Computed values

Q: What does r2SCAN+rVV10 give for CsAuBr2F (I4/mmm)?
A: The energy above hull is 61 meV/atom, the cohesive energy is 2.97 eV/atom, the density is 5.85 g/cm³ and the formation energy with spin-orbit coupling is -1.282 eV/atom.

Task: estimate the rev-vdW-DF2 result for monoclinic ordered TiPtSe$_{2.5}$Te$_{1.5}$ (Pm).
Answer: formation energy -0.64 eV per atom

Task: estimate the DFT (r2SCAN) result for monoclinic BaGa$_2$Si$_2$O$_8$ (P2$_1$/c).
Answer: hole mass (at 13° from c) 13 m_e, hole mass (along b) 22 m_e and hole mass (at 13° from the normal to the bc plane) 39 m_e

Q: What does r2SCAN shifted to the HSE06 gap give for RaZn(CO3)F2 (P63/m)?
A: The refractive index at 589 nm (across c) is 1.70 and the refractive index at 589 nm (along c) is 1.60.

Q: What does r2SCAN+U give for monoclinic Ca$_2$CrSbO$_6$ (P2$_1$/m)?
A: The elastic constant (C11) is 275 GPa, the elastic constant (C12) is 104 GPa, the elastic constant (C13) is 126 GPa, the elastic constant (C22) is 321 GPa, the elastic constant (C23) is 102 GPa and the elastic constant (C33) is 292 GPa.

Task: estimate the r2SCAN+SOC result for electrons in chalcopyrite MgSnAs2 (I-42d).
Answer: highest power factor over relaxation time (with a coefficient of at least 100 microvolt per K, 300 K) 1.2 ×10¹⁰ W/(m K² s) and highest power factor over relaxation time (with a coefficient of at least 100 microvolt per K, 600 K) 3.2 ×10¹⁰ W/(m K² s)

Task: estimate the DFT (PBEsol) result for monoclinic ordered CsHgBrI$_{0.5}$Cl$_{1.5}$ (Pm) (remark: doubtful: the cell and its end members may not have kept one structure).
Answer: energy of mixing from CsHgBrI2 and CsHgBrCl2 in the P21/m structure 4.999 meV/atom

Task: estimate the DFT (r2SCAN) result for cubic Dy$_4$NiGa$_{12}$ (Im$\bar{3}$m).
Answer: absorption of a small sphere in water (400 to 700 nm) 10 μm²/μm³ and absorption of a small sphere in water (700 to 1350 nm) 3.5 μm²/μm³

Task: estimate the DFT (r2SCAN) result for monoclinic Ac$_5$Pt$_2$O$_{12}$ (11$\bar{2}$) (C2/m).
Answer: work function 4.61 eV

Q: What does DFT (r2SCAN) give for a Sc$_5$Si$_3$ contact on silicon(110), with N segregated at the interface?
A: The interface energy is -0.06 J/m².

Task: estimate the r2SCAN+rVV10 result for amorphous SiO$_2$-Al$_2$O$_3$-P$_2$O$_5$ (molar ratio 70.1:18.2:11.7) (remark: a learned potential made the glass).
Answer: density 2.287 g/cm³, Young's modulus 66.107 GPa, mean coordination of the cations 4.029, mean bond length 1.644 Å and formation energy -2.887 eV/atom

Q: What does DFT (r2SCAN) give for hexagonal Sc$_5$Sn$_3$Si (10$\bar{1}$1) (P6$_3$/mcm) (outermost layer Sn, subsurface Sc)?
A: The work function is 3.68 eV.

Q: What does r2SCAN+rVV10 give for K2Au2PuTe4 (C2/m)?
A: The formation energy is -0.88 eV per atom.

Q: What does DFT (r2SCAN) give for monoclinic MgPt$_3$Si (Cm)?
A: The states at the Fermi level is 0.27 per eV per atom.

Q: What does DFT (r2SCAN) give for tetragonal CuZn$_3$Al$_{12}$ (P4/mmm)?
A: The wavelength (dip in reflectance) is 670 nm and the reflectance (dip in reflectance) is 76 %.

Task: estimate the DFT (r2SCAN) result for tetragonal Fe$_2$CoRh (P4/mmm).
Answer: unscreened plasma energy of free electrons 5.82 eV, least unscreened plasma energy over polarisations 5.62 eV, sunlight absorbed by an opaque piece 40 %, daylight through a 10 nm film 19 %, width of hyperbolic range 0.00 eV and mean interband ε2 from 800 to 2500 nm 22